PET-MAD-S 1.6 (machine-learned potential) predicts that In1 N1 Zn2 [Cmcm, No. 63] has a conventional cell volume (16 atoms) of 256.8 Å³. HSE gives t-HfO2 a conventional cell volume of 66.32 Å³ and a number of formula units Z of 2. GGA-PBEsol gives Ag1 Li2 P1 S3 Se1 [Cm, No. 8] a conventional cell volume (16 atoms) of 321.2 Å³ and a volume per atom of 20.08 Å³. GGA-PBEsol predicts that Hf1 O8 Sn3 [Pmmm, No. 47] has a conventional cell volume of 147.2 Å³, a number of atoms in the cell of 12 and a volume per atom of 12.26 Å³. GGA-PBE predicts that HgMgSeTe [P4/mmm] has a conventional cell volume of 104.5 Å³ and a number of atoms in the cell of 4. r²SCAN predicts that As4 Ba1 Mg5 [P-3m1, No. 164] has a conventional cell volume of 239.2 Å³, a number of atoms in the cell of 10 and a volume per atom of 23.92 Å³. r²SCAN+rVV10 predicts that Pm6HgS4 [Cmcm] has a conventional cell volume (Z = 4) of 1114 Å³. DFT-LDA predicts that Cd1 H2 Y2 [I4/mmm, No. 139] has a conventional cell volume of 162.1 Å³ and a number of atoms in the cell of 10. PBE+D3(BJ) predicts that NbSe2 [P63/mmc] has a conventional cell volume (6 atoms) of 123.5 Å³. GGA-PBEsol predicts that C1 Rb2 S1 V1 [P-6m2, No. 187] has a conventional cell volume of 116.3 Å³, a number of atoms in the cell of 5 and a volume per atom of 23.26 Å³. GGA-PBEsol gives Ge1 O2 [I41/amd, No. 141] a conventional cell volume (12 atoms) of 126.3 Å³. PBE+D3(BJ) gives trigonal Se (remark: doubtful: it relaxed to a cell whose proportions differ from the given one's by over 8%) a conventional cell volume (3 atoms) of 73.18 Å³. SevenNet-l3i5 (machine-learned potential) gives Ag3 Au1 Sn4 [Cmce, No. 64] a conventional cell volume of 762.1 Å³ and a number of atoms in the cell of 32. HSE predicts that TaNb2Ge6 [C222] has a conventional cell volume of 287.3 Å³, a number of atoms in the cell of 18 and a volume per atom of 15.96 Å³. r²SCAN gives Ga1 Li1 Ni1 Sr1 [R3m, No. 160] a conventional cell volume (hexagonal axes) of 250.3 Å³, a number of atoms in the cell of 12 and a volume per atom of 20.85 Å³. GGA-PBEsol gives In2AlSb3 [Cc] a conventional cell volume of 785.0 Å³, a number of formula units Z of 4 and a volume per atom of 32.71 Å³.